Calculated properties

r²SCAN gives the (100) surface plane of mercury hydroxyfluoride (No. 19) (terminated by half a plane of Hg, with H beneath) a surface energy γ of 0.48 J/m².
r²SCAN gives the (11-20) surface plane of Ag3Au3In (No. 176) a surface energy γ of 0.87 J/m².